Simulation summary

Q: What does r2SCAN give for In₃Cu₂La₂ (C2/m)?
A: The average Bader charge of La is 1.30 e, the average Bader charge of Cu is -0.70 e and the average Bader charge of In is -0.40 e.